| crystal | symmetry | system | theory | remark | net spin moment [μB per atom] | observed |
|---|---|---|---|---|---|---|
| trigonal RbLiOsCl$_6$ | P312 | - | r2SCAN+rVV10 | - | 0.22 | - |
| rhombohedral CrP$_2$Se$_6$ | R3 | - | r2SCAN+rVV10 | - | 0.22 | - |
| cubic PtNi | P2$_1$3 | - | r²SCAN | - | 0.66 | PtNi (disordered, Fm-3m): saturation moment per atom 0.25 μB (disordered, vibrating sample magnetometer) |
| cubic LaCrF$_6$ (001) | Fm-3m | film 4.2 angstroms in thickness | HSE | - | 0.38 | - |
| La2C2Se | C2/c | - | HSE | - | 0.00 | - |
| Si3O4 | C2 | - | r²SCAN | - | 0.00 | - |
| Pt4BeZn3 | P4/mmm | - | r²SCAN | - | 0.00 | - |
| C4H6CoN14 | P-1 | - | r2SCAN+rVV10 | - | 0.00 | - |
| orthorhombic KCo$_2$Se$_3$ | Cmcm | - | r2SCANh | the magnetic order is undecided | 0.00 | - |
| hexagonal YRu$_3$Si$_2$ | P6/mmm | - | r²SCAN | - | 0.16 | - |
| cubic Hf$_2$MoHg | Fm-3m | - | r²SCAN | - | 0.00 | - |
| orthorhombic Ta$_4$V$_3$B$_4$C$_4$ | Immm | - | GGA-PBEsol | - | 0.00 | - |